formula, symmetry, system, method, remark, result
Y3MgAgAu2In2, Amm2, -, r2SCAN, -, bulk modulus 83 GPa
beta-Mg2P2O7, C2/m, Li on Mg's site, r²SCAN with HSE06 band edges, further charges may be stable, zero phonon line (electron capture at charge 0) 5.66 eV; relaxation energy (electron capture at charge 0) 1.64 eV; mean phonon energy (electron capture at charge 0) 86 meV; lower bound on the Huang Rhys factor (electron capture at charge 0) 19.0; classical barrier to nonradiative capture (electron capture at charge 0) 2.47 eV; emission peak if radiative (electron capture at charge 0) 4.02 eV